DFT results

crystal & symmetry & method & result \\
\hline
cesium holmium lutetium sulfide Cs2HoLuS4 & P-3m1 & r2SCAN+rVV10 & electron DOS mass mde 1.1 mₑ; effective DOS Nc (T = 300 K) 3e+19 cm^-3; gap to the next-higher conduction band 0.38 eV; hole mass 1.1 mₑ; valence-band density-of-states effective mass 2.5 mₑ; effective DOS Nv (T = 300 K) 1e+20 cm^-3 \\
Ta-Nb-W compound TaNb6W & P4/mmm & r2SCAN & imaginary part of the interband dielectric function at 0.5 eV 35; imaginary part of the interband dielectric function at 0.75 eV 11; imaginary part of the interband dielectric function at 1 eV 8.5; imaginary part of the interband dielectric function at 1.25 eV 10; imaginary part of the interband dielectric function at 1.5 eV 13; imaginary part of the interband dielectric function at 2 eV 19 \\